BaCaSi [Pnma, orthorhombic] | HSE06 + SOC | electrical conductivity per relaxation time σ/τ of the undoped material at 600 K 0.0097 ×10¹⁸ per Ω m s | electrical conductivity per relaxation time σ/τ of the undoped material at 900 K 0.15 ×10¹⁸ per Ω m s
TaO2 [Pbca] | r2SCAN + SOC (remark: The undoped crystal's own electrons and holes change the coefficient by 10 μV/K or more up to 10²¹ per cm³ at 300 K, up to 10²¹ at 600 K and up to 10²¹ at 900 K, and the second set's often at heavier doping and lower temperature too. Those values, of which some even have their sign reversed, hang on the overlap, and on giving electrons and holes the same relaxation time. r2SCAN can close a real gap) | σc/τ (undoped, 300 K) 3.7 ×10¹⁸ per Ω m s | σc/τ (undoped, 600 K) 10 ×10¹⁸ per Ω m s | σc/τ (undoped, 900 K) 18 ×10¹⁸ per Ω m s
NaLi5Sn4 [R3m, rhombohedral] | HSE06 + SOC | electrical conductivity per relaxation time σ/τ of the undoped material at room temperature 170 ×10¹⁸ per Ω m s | electrical conductivity per relaxation time σ/τ of the undoped material at 600 K 170 ×10¹⁸ per Ω m s | electrical conductivity per relaxation time σ/τ of the undoped material at 900 K 170 ×10¹⁸ per Ω m s
BaNbO3 [P6_3/mmc, hexagonal] | HSE06 + SOC | σa/τ (undoped, 600 K) 0.0015 ×10¹⁸ per Ω m s | σa/τ (undoped, 900 K) 0.042 ×10¹⁸ per Ω m s | σc/τ (undoped, 600 K) 0.0044 ×10¹⁸ per Ω m s | σc/τ (undoped, 900 K) 0.12 ×10¹⁸ per Ω m s
TaRhSi [Pnma, orthorhombic] | HSE06 + SOC | σc/τ (undoped, 300 K) 49 ×10¹⁸ per Ω m s | σc/τ (undoped, 600 K) 48 ×10¹⁸ per Ω m s | σc/τ (undoped, 900 K) 48 ×10¹⁸ per Ω m s
CaIn2 [P6_3/mmc, hexagonal] | r2SCAN + SOC (remark: The undoped crystal's own electrons and holes change the coefficient by 10 μV/K or more up to 10²⁰ per cm³ at 300 K, up to 10²¹ at 600 K and up to 10²¹ at 900 K, and the second set's often at heavier doping and lower temperature too. Those values, of which some even have their sign reversed, hang on the overlap, and on giving electrons and holes the same relaxation time. r2SCAN can close a real gap. HSE06 gives these bands no gap) | σa/τ (undoped, 300 K) 100 ×10¹⁸ per Ω m s | σa/τ (undoped, 600 K) 100 ×10¹⁸ per Ω m s | σa/τ (undoped, 900 K) 110 ×10¹⁸ per Ω m s | σc/τ (undoped, 300 K) 44 ×10¹⁸ per Ω m s | σc/τ (undoped, 600 K) 46 ×10¹⁸ per Ω m s | σc/τ (undoped, 900 K) 50 ×10¹⁸ per Ω m s
HfGeTe [P4/nmm] | r2SCAN + SOC (remark: The undoped crystal's own electrons and holes change the coefficient by 10 μV/K or more up to 10²¹ per cm³ at 300 K, up to 10²¹ at 600 K and up to 10²¹ at 900 K, and the second set's often at heavier doping and lower temperature too. Those values, of which some even have their sign reversed, hang on the overlap, and on giving electrons and holes the same relaxation time. r2SCAN can close a real gap. HSE06 gives these bands no gap) | σa/τ (undoped, 300 K) 340 ×10¹⁸ per Ω m s | σa/τ (undoped, 600 K) 340 ×10¹⁸ per Ω m s | σa/τ (undoped, 900 K) 340 ×10¹⁸ per Ω m s | σc/τ (undoped, 300 K) 32 ×10¹⁸ per Ω m s | σc/τ (undoped, 600 K) 31 ×10¹⁸ per Ω m s | σc/τ (undoped, 900 K) 32 ×10¹⁸ per Ω m s
AgIn5Se4S4 [P-42m, tetragonal] | HSE06 + SOC | electrical conductivity per relaxation time σ/τ of the undoped material at 900 K 0.0059 ×10¹⁸ per Ω m s
Sr2Bi3 [Pnna, orthorhombic] | HSE06 + SOC | electrical conductivity per relaxation time σ/τ of the undoped material at room temperature 130 ×10¹⁸ per Ω m s | electrical conductivity per relaxation time σ/τ of the undoped material at 600 K 130 ×10¹⁸ per Ω m s | electrical conductivity per relaxation time σ/τ of the undoped material at 900 K 130 ×10¹⁸ per Ω m s
bismuth oxysulfide [I4/mmm, tetragonal] | HSE06 + SOC | electrical conductivity per relaxation time σ/τ of the undoped material at 900 K 0.0093 ×10¹⁸ per Ω m s
Cd2SnGeAs4 [I-4, tetragonal] | r2SCAN + SOC (remark: The undoped crystal's own electrons and holes change the coefficient by 10 μV/K or more up to 10¹⁸ per cm³ at 300 K, up to 10¹⁹ at 600 K and up to 10²⁰ at 900 K, and the second set's often at heavier doping and lower temperature too. Those values, of which some even have their sign reversed, hang on the gap, and on giving electrons and holes the same relaxation time. r2SCAN usually makes a gap too narrow. HSE06 gives these bands a gap of 0.39 eV) | electrical conductivity per relaxation time σ/τ of the undoped material at room temperature 0.23 ×10¹⁸ per Ω m s | electrical conductivity per relaxation time σ/τ of the undoped material at 600 K 0.78 ×10¹⁸ per Ω m s | electrical conductivity per relaxation time σ/τ of the undoped material at 900 K 1.6 ×10¹⁸ per Ω m s
Sr4SbPO [I4mm, tetragonal] | r2SCAN + SOC | σa/τ (undoped, 900 K) 0.0014 ×10¹⁸ per Ω m s | σc/τ (undoped, 900 K) 0.00023 ×10¹⁸ per Ω m s